Computed values

When tetragonal Au-Al compound Au5Al3 [P4/mmm] is calculated with r2SCAN, the small-sphere absorption in water over the 400–700 nm range is 15 μm²/μm³ and the small-sphere absorption in water over the 700–1350 nm range is 3.6 μm²/μm³. We ran r2SCAN on tetragonal TiMoN (titanium molybdenum nitride) [P4/nmm] and found that its small-sphere absorption in water over the 400–700 nm range is 13 μm²/μm³ and its small-sphere absorption in water over the 700–1350 nm range is 4.6 μm²/μm³. When tetragonal CuBaAsF [P4/nmm] is calculated with r2SCAN, the small-sphere absorption in water over the 400–700 nm range is 7.0 μm²/μm³ and the small-sphere absorption in water over the 700–1350 nm range is 18 μm²/μm³. When rhombohedral Sc-Rh-In compound Sc2Rh3In2 [R-3m] is calculated with r2SCAN, the small-sphere absorption in water over the 400–700 nm range is 18 μm²/μm³ and the small-sphere absorption in water over the 700–1350 nm range is 6.6 μm²/μm³. We ran r2SCAN+rVV10 on rhombohedral Zr4SnSe8 (zirconium tin selenide) [R-3m] and found that its small-sphere absorption in water over the 400–700 nm range is 13 μm²/μm³ and its small-sphere absorption in water over the 700–1350 nm range is 6.4 μm²/μm³. When monoclinic La-Pt-Sn compound La2PtSn2 [C2/m] is calculated with r2SCAN, the small-sphere absorption in water over the 400–700 nm range is 15 μm²/μm³ and the small-sphere absorption in water over the 700–1350 nm range is 5.1 μm²/μm³. We ran r2SCAN on tetragonal Rb-Au-In compound RbAu4In2 [I4/mcm] and found that its small-sphere absorption in water over the 400–700 nm range is 24 μm²/μm³ and its small-sphere absorption in water over the 700–1350 nm range is 5.8 μm²/μm³. We ran r2SCAN on tetragonal Nb5Al2Sb (niobium aluminum antimonide) [I4/mcm] and found that its small-sphere absorption in water over the 400–700 nm range is 13 μm²/μm³ and its small-sphere absorption in water over the 700–1350 nm range is 5.0 μm²/μm³.